DFT results

Formula & Symmetry & Method & Result \\
\hline
Ca5CuAg4 & P4/mmm & r2SCAN & Bader partial charge averaged over Ca sites 1.32 e; Bader partial charge averaged over Cu sites -1.34 e; Bader partial charge averaged over Ag sites -1.32 e \\
KBaInBr6 & P-31c & r2SCAN+rVV10 & Bader partial charge averaged over K sites 0.86 e; Bader partial charge averaged over Ba sites 1.59 e; Bader partial charge averaged over In sites 1.55 e; Bader partial charge averaged over Br sites -0.67 e \\
Na₂LiAlP₂ & Cmce, No. 64 & r2SCAN & Bader partial charge averaged over Na sites 0.83 e; Bader partial charge averaged over Li sites 0.86 e; Bader partial charge averaged over Al sites 2.10 e; Bader partial charge averaged over P sites -2.31 e \\
Y2TiMoO8 & I-4 & r2SCAN & Bader partial charge averaged over Y sites 2.31 e; Bader partial charge averaged over Ti sites 2.27 e; Bader partial charge averaged over Mo sites 2.81 e; Bader partial charge averaged over O sites -1.21 e \\
Pt₃InGa₂ & P2₁/m, No. 11 & r2SCAN & Bader partial charge averaged over Pt sites -0.82 e; Bader partial charge averaged over In sites 0.90 e; Bader partial charge averaged over Ga sites 0.78 e \\
K₂U₃N₆ & C2/m, No. 12 & r2SCAN & Bader partial charge averaged over K sites 0.81 e; Bader partial charge averaged over U sites 2.42 e; Bader partial charge averaged over N sites -1.48 e \\
Sr₂Ir & C2/m, No. 12 & r2SCAN & Bader partial charge averaged over Sr sites 1.11 e; Bader partial charge averaged over Ir sites -2.22 e \\
La₂NiAl₇ & I4₁md, No. 109 & r2SCAN & Bader partial charge averaged over La sites 1.36 e; Bader partial charge averaged over Ni sites -2.84 e; Bader partial charge averaged over Al sites 0.02 e \\
NbMnGe & Pnma & r2SCAN & Bader partial charge averaged over Nb sites 0.98 e; Bader partial charge averaged over Mn sites 0.21 e; Bader partial charge averaged over Ge sites -1.19 e \\
ZrCuAg & P-6m2, No. 187 & r2SCAN & Bader partial charge averaged over Zr sites 1.27 e; Bader partial charge averaged over Cu sites -0.50 e; Bader partial charge averaged over Ag sites -0.77 e \\
FrCuThS3 & Cmcm & r2SCAN+rVV10 & Bader partial charge averaged over Fr sites 0.83 e; Bader partial charge averaged over Cu sites 0.43 e; Bader partial charge averaged over Th sites 2.32 e; Bader partial charge averaged over S sites -1.19 e \\
CaBr2·2H2O & C2/m & r2SCAN+rVV10 & Bader partial charge averaged over Ca sites 1.61 e; Bader partial charge averaged over O sites -1.26 e; Bader partial charge averaged over H sites 0.61 e; Bader partial charge averaged over Br sites -0.76 e \\
C₁₅H₁₃N₅O & P-1, No. 2 & r2SCAN+rVV10 & Bader partial charge averaged over C sites 0.27 e; Bader partial charge averaged over O sites -1.22 e; Bader partial charge averaged over N sites -0.91 e \\
CrTi₂F₉ & C2, No. 5 & r2SCAN+U & Bader partial charge averaged over Cr sites 2.12 e; Bader partial charge averaged over Ti sites 2.26 e; Bader partial charge averaged over F sites -0.74 e \\
(C6H10N2)Br2 & P-1 & r2SCAN+rVV10 & Bader partial charge averaged over C sites 0.08 e; Bader partial charge averaged over H sites 0.33 e; Bader partial charge averaged over N sites -1.18 e; Bader partial charge averaged over Br sites -0.73 e \\
Y3NS2 & P-3m1 & r2SCAN & Bader partial charge averaged over Y sites 1.78 e; Bader partial charge averaged over N sites -2.06 e; Bader partial charge averaged over S sites -1.64 e \\
Fr2IBr & R-3m & r2SCAN+rVV10 & Bader partial charge averaged over Fr sites 0.83 e; Bader partial charge averaged over I sites -0.82 e; Bader partial charge averaged over Br sites -0.85 e \\
BeAsBr & Cmcm, No. 63 & r2SCAN+rVV10 & Bader partial charge averaged over Be sites 1.63 e; Bader partial charge averaged over As sites -0.81 e; Bader partial charge averaged over Br sites -0.82 e \\
EuMg2 & P63/mmc & r2SCAN & Bader partial charge averaged over Eu sites 0.92 e; Bader partial charge averaged over Mg sites -0.46 e \\
C₉H₁₁FN₂O₅ & P2₁, No. 4 & r2SCAN+rVV10 & Bader partial charge averaged over C sites 0.75 e; Bader partial charge averaged over H sites 0.23 e; Bader partial charge averaged over O sites -1.20 e; Bader partial charge averaged over N sites -1.30 e; Bader partial charge averaged over F sites -0.68 e \\
Y₅Si₄ & P2₁/c, No. 14 & r2SCAN & Bader partial charge averaged over Y sites 1.53 e; Bader partial charge averaged over Si sites -1.92 e \\
Y₉In₃C₂ & P-3m1, No. 164 & r2SCAN & Bader partial charge averaged over Y sites 1.41 e; Bader partial charge averaged over In sites -2.40 e; Bader partial charge averaged over C sites -2.42 e \\
Ba₂Au₇Bi & P-4m2, No. 115 & r2SCAN & Bader partial charge averaged over Ba sites 1.41 e; Bader partial charge averaged over Au sites -0.45 e; Bader partial charge averaged over Bi sites 0.34 e \\
hexagonal diamond Sn & P6₃/mmc, No. 194 & r2SCAN & Bader partial charge averaged over Sn sites 0.00 e \\